Computed values

Q: What does DFT-r2SCAN give for orthorhombic CuSnIrS<sub>4</sub> (Imma, #74)?
A: The ΔE(VB1–VB2) is 0.11 eV.

Task: estimate the r2SCAN+rVV10 result for triclinic C<sub>15</sub>H<sub>12</sub>N<sub>2</sub>O<sub>6</sub> (P-1, #2).
Answer: ΔE(VB1–VB2) 0.01 eV

Q: What does DFT-r2SCAN give for CaHf(AsO4)2 (C2/m)?
A: The ΔE(VB1–VB2) is 0.43 eV.

Task: estimate the r2SCAN+rVV10 result for C18H36Cl4N8O6Pt (P-1).
Answer: ΔE(VB1–VB2) 0.01 eV

Q: What does DFT-r2SCAN give for RbAg5S3 (P-62c)?
A: The ΔE(VB1–VB2) is 0.00 eV.

Q: What does r2SCAN+rVV10 give for triclinic C<sub>12</sub>H<sub>15</sub>Cl<sub>3</sub> (P-1, #2)?
A: The ΔE(VB1–VB2) is 0.26 eV.

Task: estimate the r2SCAN+rVV10 result for orthorhombic K<sub>2</sub>Na<sub>3</sub>SiP<sub>3</sub> (Pnma, #62).
Answer: ΔE(VB1–VB2) 0.00 eV

Task: estimate the DFT-r2SCAN result for monoclinic RbAg<sub>3</sub>S<sub>2</sub> (C2/m, #12).
Answer: ΔE(VB1–VB2) 0.01 eV

Q: What does r2SCAN+rVV10 give for Fr2CaBr2Cl2 (I4/mmm)?
A: The ΔE(VB1–VB2) is 0.00 eV.

Q: What does DFT-r2SCAN give for TmY2N3 (P-3m1)?
A: The ΔE(VB1–VB2) is 0.00 eV.

Q: What does DFT-r2SCAN give for trigonal SrAlSnH (P3m1, #156)?
A: The ΔE(VB1–VB2) is 0.00 eV.

Q: What does DFT-r2SCAN give for orthorhombic CdBeO<sub>2</sub> (Pna2<sub>1</sub>, #33)?
A: The ΔE(VB1–VB2) is 0.00 eV.

Q: What does r2SCAN+rVV10 give for orthorhombic ordered Mg<sub>0.5</sub>Cd<sub>0.5</sub>Te (Pmc2<sub>1</sub>, #26)?
A: The ΔE(VB1–VB2) is 0.00 eV.

Task: estimate the r2SCAN+rVV10 result for C5H8LiNO4 (P212121).
Answer: ΔE(VB1–VB2) 0.00 eV

Task: estimate the DFT-r2SCAN result for SrAuO2 (C2/m).
Answer: ΔE(VB1–VB2) 0.42 eV

Task: estimate the r2SCAN+rVV10 result for CsTlTiBr6 (P312).
Answer: ΔE(VB1–VB2) 0.36 eV

Task: estimate the r2SCAN+rVV10 result for monoclinic Ba<sub>2</sub>MgIn<sub>2</sub>As<sub>4</sub> (C2/m, #12).
Answer: ΔE(VB1–VB2) 1.21 eV

Q: What does r2SCAN+rVV10 give for BeS (P-3m1)?
A: The ΔE(VB1–VB2) is 0.11 eV.

Q: What does r2SCAN+rVV10 give for orthorhombic BaCaZnSe<sub>3</sub> (Cmcm, #63)?
A: The ΔE(VB1–VB2) is 0.00 eV.

Q: What does DFT-r2SCAN give for rhombohedral Na<sub>3</sub>AsO<sub>3</sub>S (R3c, #161)?
A: The ΔE(VB1–VB2) is 0.00 eV.

Task: estimate the r2SCAN+rVV10 result for triclinic C<sub>11</sub>H<sub>12</sub>Cl<sub>2</sub>N<sub>2</sub>OS<sub>2</sub> (P-1, #2).
Answer: ΔE(VB1–VB2) 0.05 eV